Calculated properties

crystal & space group & system & theory & remark & result \\
\hline
Mg3MoO6 (magnesium molybdenum oxide) & R3 & point defect V_O⁰ & r²SCAN & - & net moment change per monovacancy (ΔM_vac) 1.99 Bohr magnetons \\
ReGaSi (rhenium gallium silicide) & P4/nmm & - & HSE06 & doubtful: it includes the strain energy of another functional's geometry & formation enthalpy -0.4 eV/atom \\
LuPdAl intermetallic & P-62m & (10-10) surface plane, 18.6 Å thin film & BEEF-vdW & - & work function Φ 3.5 eV \\
FeNi3Al4 intermetallic & P4/mmm & - & r²SCAN & - & C11 227 GPa; C12 126 GPa; C13 130 GPa; C33 186 GPa; C44 131 GPa; C66 125 GPa \\